Calculated properties

Q: What does r²SCAN give for orthorhombic GeF$_{2}$ (P2$_{1}$2$_{1}$2$_{1}$)?
A: The powder SHG coefficient is 0.20 pm/V, the largest second-harmonic generation d coefficient for all-parallel polarisations is 0.28 pm/V and the Miller δ is 0.024 pm/V.

Q: What does r²SCAN give for triclinic Na$_{2}$Cu$_{2}$Si$_{4}$O$_{11}$(001) surface (P-1) (O-terminated, with Cu beneath)?
A: The perpendicular relaxation of the outermost oxygen atoms away from the slab's central plane is 0.15 Å.

Q: What does r2SCAN+rVV10 give for tetragonal ReAg$_{8}$ (I4/mmm) (in the RePt$_{8}$ lattice)?
A: The magnetic moment is 0.28 μB per atom.

Task: estimate the r²SCAN result for ScHf3Si4 (Pm).
Answer: average Bader volume per Sc atom 10.9 Å³, average Bader volume per Hf atom 15.0 Å³ and average Bader volume per Si atom 20.3 Å³

Task: estimate the r²SCAN result for NaTlCrO₄ (No. 11).
Answer: 6s-projected electron count per Tl site in the occupied bands 1.8, Tl 6s-band center vs. VBM (occupied states) -2.20 eV, 6p-projected electron count per Tl site in the occupied bands 0.5, Tl 6p-band center vs. VBM (occupied states) -2.63 eV, 3d-projected electron count per Cr site in the occupied bands 3.9 and Cr 3d-band center vs. VBM (occupied states) -3.62 eV

Q: What does r²SCAN give for orthorhombic Mg$_{2}$Ag$_{7}$InSb$_{2}$ (Cmmm)?
A: The ρλ along the worst axis is 36.6 ×10⁻¹⁶ Ω m².

Q: What does HSE give for CoMn (R-3m)?
A: The theoretical band-gap energy is 0.00 eV.

Q: What does r2SCAN and r2SCAN+rVV10 give for rhombohedral AgAu$_{3}$S$_{2}$ (R-3m) (remark: has imaginary modes)?
A: The optical permittivity ε$_{opt}$ is 7.90, the refractive index n is 2.81, the birefringence magnitude is 0.343, the below-bandgap Fresnel reflectance is 0.226, the electronic polarizability α$_{e}$ is 22.6 Å³ per formula unit and the maximum polar-mode LO frequency ω$_{LO}$ is 395 cm⁻¹.

Q: What does GGA-PBEsol give for trigonal CaZnBiH (P3m1)?
A: The electron effective mass m* is 0.21 m_0.

Task: estimate the HSE06 with spin–orbit coupling result for holes in tetragonal Ca$_{2}$ZnSbN (P4/mmm).
Answer: thermopower at room temperature for a doping level of 1e+18 cm⁻³ 15 μV K⁻¹, thermopower at room temperature for a doping level of 1e+19 cm⁻³ 15 μV K⁻¹, thermopower at room temperature for a doping level of 1e+20 cm⁻³ 16 μV K⁻¹ and thermopower at room temperature for a doping level of 1e+21 cm⁻³ 17 μV K⁻¹

Task: estimate the DD-RSH-CAM result for a substitutional Pr impurity at the Ag site in monoclinic Rb$_{2}$AgAs$_{3}$Se$_{6}$ (P2$_{1}$/c) (remark: further charges may be stable; 4f levels left out).
Answer: (0/2+) defect level above the top of the valence band 0.93 eV and (0/2+) defect level below the bottom of the conduction band 1.70 eV

Q: What does BLYP give for alpha-Bi$_{2}$Se$_{3}$ (remark: it relaxed far from the starting structure)?
A: The theoretical band-gap energy is 0.82 eV.
Measurements on it find a band gap of 0.27 eV (tetradymite, 298 K).

Task: estimate the r²SCAN result for orthorhombic LaPdAu (Cmcm).
Answer: electric field gradient V$_{zz}$ at Pd -13.8 ×10²¹ V/m² and EFG asymmetry parameter η at the Pd site 0.94

Q: What does r²SCAN give for orthorhombic MnAlSi (Pnma)?
A: The u$_{rms}$(Mn) along a at 298 K is 0.048 Å, the √⟨u_b²⟩ of Mn at 298 K is 0.048 Å, the Mn c-axis RMS displacement at 298 K is 0.055 Å, the u$_{rms}$(Al) along a at 298 K is 0.065 Å, the √⟨u_b²⟩ of Al at 298 K is 0.064 Å and the Al c-axis RMS displacement at 298 K is 0.058 Å.

Q: What does r2SCAN+rVV10 give for the CuRhO$_{2}$ (10-14) (R-3m)/In$_{5}$Cl$_{9}$ (10-11) (R-3c) interface?
A: The shortest nearest-neighbour distance across the interface is 2.00 Å.

Q: What does HSE give for monoclinic In$_{2}$TiTa$_{2}$Se$_{6}$ (C2/m)?
A: The theoretical band-gap energy is 0.00 eV.

Q: What does r2SCAN+U give for rhombohedral Ni$_{2}$Mn$_{3}$O$_{8}$ (R-3m)?
A: The magnetic moment is 0.69 μB per atom.

Q: What does r²SCAN give for tetragonal Mg$_{3}$Ir$_{2}$Ag (P4/mmm)?
A: The K$_{0}$ is 117 GPa.

Q: What does r2SCAN with spin–orbit coupling give for electrons in triclinic Zn$_{2}$(PO$_{4}$)(OH) (P-1)?
A: The (S²σ/τ)_max at room temperature is 2.7 ×10¹⁰ W/(m K² s), the (S²σ/τ)_max at T = 600 K is 7.6 ×10¹⁰ W/(m K² s) and the (S²σ/τ)_max at T = 900 K is 14 ×10¹⁰ W/(m K² s).

Q: What does HSE06 with spin–orbit coupling give for cubic Ba$_{2}$BiInO$_{6}$ (Fm-3m)?
A: The undoped conductivity σ divided by scattering time τ at 600 K is 0.0019 ×10¹⁸ per Ω m s and the undoped conductivity σ divided by scattering time τ at 900 K is 0.065 ×10¹⁸ per Ω m s.

Task: estimate the r²SCAN result for Ca2Mg3Ga2 (C2/m).
Answer: plasma energy ħω_p 4.34 eV, Fermi-surface rms average of v$_{F}$ 6.38 ×10⁵ m/s, bulk resistivity × electron mean free path 17.8 ×10⁻¹⁶ Ω m², lowest Drude plasma frequency 2.68 eV, largest intraband plasma frequency 5.18 eV and electrical resistivity times electron mean free path (ρ·λ) for transport along the best axis 14.1 ×10⁻¹⁶ Ω m²

Task: estimate the r²SCAN result for monoclinic LuY$_{3}$O$_{6}$ (C2) (evaluated at temperature T = 600 K).
Answer: lattice thermal conductivity along the a axis 5.1 W/(m·K), phonon thermal conductivity along b 4.8 W/(m·K) and lattice thermal conductivity κ$_{l}$ in the c direction 4.9 W/(m·K)

Q: What does r²SCAN give for Li2PtIn (F-43m)?
A: The root-mean-square Fermi velocity is 0.96 ×10⁶ m/s, the logarithmic moment ω$_{ln}$ of the Eliashberg function is 10 meV, the Allen–Dynes root-mean-square phonon frequency ω$_{2}$ is 20 meV, the product λ⟨ω²⟩ of electron-phonon coupling strength and mean-square phonon energy is 160 meV², the λ-weighted median phonon energy is 7.5 meV and the maximum phonon energy is 48 meV.

Q: What does rVV10 give for CdI2-type NiTe$_{2}$ (remark: without LO-TO splitting)?
A: The top zone-centre optical mode is 204 cm⁻¹.

Q: What does r²SCAN give for a substitutional Be impurity at the Al site in tetragonal NiAl$_{2}$O$_{4}$ (I4$_{1}$/amd) (on 1 of 8 sublattice sites)?
A: The density of states within about 0.4 eV of the Fermi energy is 0.324 states/eV per atom, the near-E$_{F}$ spin polarization is -100 %, the cell spin magnetic moment is 9 μ_B and the highest spin moment of any atom is 1.760 μ_B.

Q: What does r²SCAN give for tetragonal Hf$_{3}$Mn$_{2}$Al (P4/mmm)?
A: The Hf–Mn nearest-neighbor distance is 2.66 Å and the Hf–Al nearest-neighbor distance is 2.90 Å.

Q: What does r²SCAN give for LiHfSbS4 (Imma)?
A: The distance to the convex hull is 13 meV/atom, the cohesive energy per atom is 4.41 eV per atom, the ρ is 4.52 g cm⁻³ and the ΔH$_{f}$ (incl. SOC) is -1.221 eV per atom.

Q: What does HSE give for PbIrF6 (R-3)?
A: The atomic volume is 18.5 Å³ per atom.

Task: estimate the PET-OMat-S (machine-learned potential) result for rhombohedral IrNiSi$_{4}$ (R-3m).
Answer: lowest zone-centre optic mode frequency (negative when imaginary) 86.07 cm⁻¹

Q: What does r2SCAN with HSE06 band edges give for a H interstitial defect in trigonal ordered CuGa$_{0.5}$Al$_{0.5}$O$_{2}$ (P-3m1) (growth conditions giving the lowest defect formation energy)?
A: The defect formation energy ΔH$_{D}$,q (q = 0, E$_{F}$ = E$_{V}$) is 1.80 eV and the defect formation energy ΔH$_{D}$,q (q = -1, E$_{F}$ = E$_{V}$) is 4.18 eV.

Task: estimate the r2SCAN+rVV10 result for the Y$_{3}$Ge$_{5}$ (010) (Fdd2)/NiSi (001) (Pnma) interface.
Answer: interface separation energy 2.36 J m⁻², shortest nearest-neighbour distance across the interface 2.37 Å and junction contact potential -0.94 eV

Q: What does r2SCAN+U give for triclinic Na$_{2}$FeGeCl$_{6}$ (P1)?
A: The distance to the convex hull is 50 meV/atom and the ρ is 2.71 g cm⁻³.